Simulation summary

We ran PBE on MnBO4 (I-4) and found that its magnetic moment is 2.00 μB per formula unit.

When MnTi3O8 (R-3m) is calculated with HSE06 (remark: another spin order may be lower), the magnetic moment per formula unit is 3.0 μB.

We ran r²SCAN on Co2Mn3SbO8 (R-3m) (remark: another spin order may be lower) and found that its total spin moment is 7.99 μB/formula unit.

When AgNO3 (P4332) is calculated with r²SCAN+rVV10, the total magnetic moment is 0.00 μB per formula unit.

We ran PBEsol on NaCaSb3O9 (R-3) and found that its net moment per formula unit is 0.00 μB.

When VMoS3Se (P3m1) is calculated with LDA, the total spin moment per formula unit is 0.00 μB.

When MnFe3O2N3 (P3m1) is calculated with r²SCAN, the total spin moment is 0.00 μB per formula unit.

When the V-Ga-Sn compound V2GaSn (I4/mcm) is calculated with r²SCAN, the magnetic moment is 0.00 μB/formula unit.